Calculated properties

r2SCAN+D3 predicts that amorphous As0.34Se0.66 (remark: a learned potential made the glass) has a calculated gap without tail states of 1.677 eV.

r²SCAN gives an AlGeP(11-20) slab [P3m1, no. 156] a surface energy of 1.08 J/m².

r²SCAN predicts that Ag6MgSn [P4/mmm, no. 123] has a volume of 18.1 Å³ per atom.

r2SCAN+rVV10 gives AlK2NaSb2 [Ibam, no. 72] a quadrupole coupling size (Na) of 1.87 MHz, a highest NQR line (Na) of 0.943 MHz, a field gradient Vzz (Al) of 0.32 ×10²¹ V/m², a field gradient's asymmetry (Al) of 0.64, a quadrupole coupling size (Al) of 1.14 MHz and a highest NQR line (Al) of 0.320 MHz.